Computed values

DFT-r2SCAN predicts that Ca4TiN4 [P-1, triclinic] has a lattice vibrational free energy at 50 K of 60 meV atom⁻¹, a lattice vibrational free energy at 100 K of 59 meV atom⁻¹, a lattice vibrational free energy at 200 K of 50 meV atom⁻¹, a lattice vibrational free energy at 298 K of 33 meV atom⁻¹, a lattice vibrational free energy at 600 K of -56 meV atom⁻¹ and a lattice vibrational free energy at 1000 K of -230 meV atom⁻¹.
DFT-PBEsol gives Cs2SrClI3 [Immm, orthorhombic] an effective mass of electrons of 0.34 mₑ.
r²SCAN+U gives MnSnF6 [R-3, rhombohedral] a Mn RMS displacement per axis at 298 K of 0.105 Å, a Sn RMS displacement per axis at 298 K of 0.096 Å and a F RMS displacement per axis at 298 K of 0.137 Å.
r²SCAN-L predicts that V6SiAs [Pm-3, cubic] has a V/N of 13.0 A^3/atom.
DFT-PBEsol gives ScBrI2 [P2_1/m, monoclinic] a heat of formation of -1.55 eV per atom.
DFT-r2SCAN predicts that Ru4ZnP2 [Pnma, orthorhombic] has a heat of formation of -0.46 eV per atom.
DFT-PBEsol gives AgCuZnSiSe4 [I-4, tetragonal] (ε_biax = +1% in the (100) plane) (remark: without LO-TO splitting) a highest phonon wavenumber at q = 0 (without LO–TO splitting) of 391 cm⁻¹.
r²SCAN+rVV10 gives AgAuTe2 [C2/m, monoclinic] a position of the reflectivity dip of 420 nm and a reflectivity at the dip of 32 %.
DFT-r2SCAN predicts that Bi3SbTe6 [P2_1/m, monoclinic] has a calculated Eg of 0.74 eV.
DFT-r2SCAN gives La2ZrPt3Ge4 [P-4m2, tetragonal] a ρλ along the worst axis of 119 ×10⁻¹⁶ Ω m².
HSE06, as a correction to r²SCAN+rVV10 gives the (102) surface plane of YZnAsO [P4/nmm, tetragonal] a surface IP_HSE06 of 4.36 eV and a surface electron affinity χ calculated with HSE06 of 2.55 eV.
DFT-HSE06 gives Ca2YPaO6 [R3, rhombohedral] a calculated Eg of 5.44 eV.
DFT-HSE06 gives YZrCu2Ge2 [P-6m2, hexagonal] (remark: without LO-TO splitting) a highest phonon wavenumber at q = 0 (without LO–TO splitting) of 256 cm⁻¹.
r²SCAN+rVV10 with independent particles and HSE06's gap, at long wavelengths gives MgHg2Cd2Te5 [R3m, rhombohedral] (gap: HSE06, wavelength: 589, thickness: 30) a n(0) (IPA) of 2.94 and an IPA birefringence Δn(0) in the static limit of 0.128.
DFT-r2SCAN predicts that Mo2MnGaN [P4/mmm] has an optical reflectivity R at 450 nm of 52 %, an optical reflectivity R at 550 nm of 54 %, an optical reflectivity R at 633 nm of 55 % and an optical reflectivity R at 650 nm of 56 %.
r²SCAN with HSE06 band edges predicts that an O vacancy in Ba3MoO6 [C2/m, monoclinic] (site multiplicity 4, Wyckoff letter i, coordinates 0.3, 0, 0.2) (remark: further charges may be stable; The perfect crystal gains by a distortion that a defect or a carrier set off in another calculation, so it is probably unstable at 0 K, and these numbers are for the undistorted form) has a (2+/1+) double donor level above the valence band of 3.08 eV and a (2+/1+) double donor level below the conduction band of 0.23 eV.